{"formula": "orthorhombic SrMg₂CrN₄", "sg": "#31", "xc": "DFT (r2SCAN)", "cell volume per atom [A^3/atom]": 13.6}
{"formula": "cubic Ga₄As₃Bi", "sg": "#215", "xc": "LAK", "cell volume per atom [A^3/atom]": 26.4}
{"formula": "rhombohedral Mg₆ZnO₇", "sg": "#166", "xc": "WC", "cell volume per atom [A^3/atom]": 9.5}
{"formula": "cubic MgS₂", "sg": "#205", "xc": "PET-OMat-S (machine-learned potential)", "cell volume per atom [A^3/atom]": 19.3}
{"formula": "hexagonal CeCu₃B₂", "sg": "#191", "xc": "PET-OMat-S (machine-learned potential)", "cell volume per atom [A^3/atom]": 12.4}
{"formula": "orthorhombic MgLaLuO₄", "sg": "#39", "case": "at 2 GPa", "xc": "DFT (PBEsol)", "cell volume per atom [A^3/atom]": 12.5}
{"formula": "orthorhombic MnVO₄", "sg": "#74", "xc": "hybrid DFT (HSE06)", "cell volume per atom [A^3/atom]": 10.7}
{"formula": "Ga4BNAs4", "sg": "Imm2", "xc": "PET-OMAD-S (machine-learned potential)", "cell volume per atom [A^3/atom]": 18.3}
{"formula": "monoclinic K₃Ti₂Br₉", "sg": "#4", "xc": "r²SCAN+U+rVV10", "cell volume per atom [A^3/atom]": 30.8}
{"formula": "orthorhombic CsOCN", "sg": "#46", "xc": "DFT (r2SCAN)", "cell volume per atom [A^3/atom]": 21.4}
{"formula": "monoclinic K₄CrBr₆", "sg": "#15", "xc": "r²SCAN+U+rVV10", "cell volume per atom [A^3/atom]": 31.6}
{"formula": "orthorhombic BaTa₂O₆", "sg": "#55", "xc": "DFT (r2SCAN)", "cell volume per atom [A^3/atom]": 13.9}